Computed values

We ran DFT (PBEsol) on Sn2PbCd2S5 (space group C2/m) (remark: doubtful: the gap is so narrow that the bands may be inverted) and found that its electron band mass is 0.27 m_e.
We ran SCAN on pyrochlore-type Sc$_{2}$Si$_{2}$O$_{7}$ and found that its electron band mass is 1.80 m_e.
We ran DFT (r2SCAN) on triclinic K$_{2}$Pd(SO$_{4}$)$_{2}$ (space group P-1) and found that its electron band mass is 6.20 m_e.
When CuNCO (space group R-3) is calculated with rev-vdW-DF2, the electron band mass is 2.09 m_e.
When monoclinic Na$_{2}$UNp$_{2}$Se$_{6}$ (space group C2/m) is calculated with r2SCAN+rVV10, the electron band mass is 1.60 m_e.
We ran r2SCAN+U on monoclinic Li$_{4}$NiPd$_{3}$O$_{8}$ (space group C2/m) and found that its electron band mass is 0.64 m_e.
When Ca3Ga2O6 (space group I4/mmm) is calculated with DFT (LDA), the electron band mass is 0.38 m_e.
When hexagonal Ho$_{3}$CuSnS$_{7}$ (space group P6$_{3}$) is calculated with DFT (r2SCAN), the electron band mass is 0.71 m_e.
We ran r2SCAN+rVV10 on monoclinic Tl$_{2}$NdPmSe$_{4}$ (space group P2/m) and found that its electron band mass is 0.79 m_e.
When monoclinic Sc$_{2}$CuAgO$_{4}$ (space group C2/m) (P = 1.5 GPa) is calculated with DFT (PBEsol), the electron band mass is 0.67 m_e.
When cubic CaSiO$_{3}$ perovskite (space group Pm-3m) is calculated with hybrid DFT (HSE06), the electron band mass is 0.37 m_e.
We ran DFT (r2SCAN) on monoclinic NaSnF$_{5}$ (space group C2/c) and found that its electron band mass is 0.73 m_e.
When stibnite Sb$_{2}$S$_{3}$ (+0.75% (100) biaxial strain) is calculated with r2SCAN+D3(BJ), the electron band mass is 0.42 m_e.
We ran vdW-DF-C09 on MgC2 (space group P42/mnm) (+1.5% biaxial strain in the (110) plane) and found that its electron band mass is 0.43 m_e.
When cubic Ba$_{2}$InRuO$_{6}$ (space group Fm-3m) is calculated with DFT (r2SCAN), the electron band mass is 2.80 m_e.
We ran r2SCAN+rVV10 on PdS6I2 (space group P-1) and found that its electron band mass is 1.00 m_e.
We ran r2SCAN+U+rVV10 on monoclinic TlFeCl$_{3}$ (space group C2/c) and found that its electron band mass is 25.00 m_e.
When monoclinic C$_{2}$H$_{5}$ClCuO$_{4}$ (space group P2$_{1}$/c) is calculated with r2SCAN+rVV10, the electron band mass is 14.00 m_e.
We ran DFT (r2SCAN) on monoclinic K$_{2}$La$_{2}$O(BO$_{3}$)$_{2}$ (space group P2$_{1}$/c) and found that its electron band mass is 1.30 m_e.
We ran DFT (r2SCAN) on cubic Na$_{3}$As (space group Fm-3m) and found that its electron band mass is 0.10 m_e.
When CsRbGa3 (space group I4/mmm) is calculated with DFT (r2SCAN), the electron band mass is 0.16 m_e.
We ran r2SCAN+rVV10 on trigonal Nb$_{3}$SeI$_{3}$Br$_{4}$ (space group P3m1) and found that its electron band mass is 2.30 m_e.
When Na2Pb3USe6 (space group C2/m, monoclinic) is calculated with r2SCAN+rVV10, the electron band mass is 12.00 m_e.
We ran r2SCAN+rVV10 on tetragonal ordered SrBr$_{1.6}$Cl$_{0.4}$ (space group P4/n) and found that its electron band mass is 0.76 m_e.
We ran DFT (r2SCAN) on Ho2Zn(SO4)2(TeO3)2 (space group P-1) and found that its electron band mass is 2.70 m_e.
We ran DFT (r2SCAN) on monoclinic Ag$_{3}$Sc(PO$_{4}$)$_{2}$ (space group C2/m) and found that its electron band mass is 0.63 m_e.
We ran DFT (LDA) on triclinic C$_{14}$H$_{14}$PtO$_{16}$ (space group P-1) and found that its electron band mass is 1.77 m_e.
When orthorhombic Y$_{4}$Ga$_{2}$O$_{9}$ (space group Pbcn) is calculated with DFT (r2SCAN), the electron band mass is 0.41 m_e.
When Ba2GeO4 (space group Ama2) is calculated with r2SCAN+D3(BJ)-ATM, the electron band mass is 0.41 m_e.
We ran TASK on trigonal K$_{2}$PbSnAs$_{2}$ (space group P3m1) and found that its electron band mass is 0.15 m_e.
When cubic Mg$_{3}$N$_{2}$ (space group Ia-3) is calculated with DFT (r2SCAN), the electron band mass is 0.22 m_e.
When trigonal Pt$_{3}$P$_{2}$S$_{8}$ (space group P-3m1) is calculated with r2SCAN+rVV10, the electron band mass is 0.73 m_e.